Calculated properties

Crystal; Space group; System; Method; Remark; Result; expt.
ytterbium oxychloride; R-3m, rhombohedral; temperature: 300 K; r2SCAN+rVV10; -; "median free path (heat carriers) 47 nm; median speed (heat carriers) 2.4 km/s; median lifetime (heat carriers) 19 ps"; -
tetragonal spinel copper manganite; -; -; r2SCAN; -; "density 5.50 g/cm³; energy above competing phases 28 meV/atom; cohesive energy 4.81 eV/atom; states at Fermi level 0.47 per eV per atom"; CuMn2O4 (Fd-3m): density = 5270 kg/m³
Cl6LiNa2Rh; R3, rhombohedral; [0001] axis strained uniaxially by +1.6%; HSE06+BSE; -; energy of the lowest bright exciton 2.933 eV; -
ScAl3 (100) (Pm-3m) contact on ZrSe3 (001) (P2_1/m); -; -; r2SCAN+rVV10 with HSE06 band edges; this method failed a lab check: a barrier's change between two metals on one substrate; "electron barrier 0.0992 eV; hole barrier 0.847 eV"; -